Calculated properties

1. ScHfW4 in F-43m: r2SCAN (remark: metallic, and in good metals electrons carry most of the heat) Wiedemann–Franz electronic thermal conductivity at 300 K 40 W m-1 K-1, ratio of bulk modulus to shear modulus 2.53, longitudinal sound velocity 4.71 km s⁻¹, shear wave velocity 2.40 km s⁻¹, mean sound speed 2.69 km s⁻¹, Debye temperature TD 304 K, minimum lattice thermal conductivity 0.76 W m-1 K-1